[HSE] Na2Te in Fm-3m: unit cell volume = 388.1 Å³, number of formula units Z = 4
[PBE+D3(BJ)] trigonal TiPt2SeTe5 in P3m1, no. 156: conventional cell volume = 218.6 Å³, number of atoms in the cell = 9, volume per atom = 24.28 Å³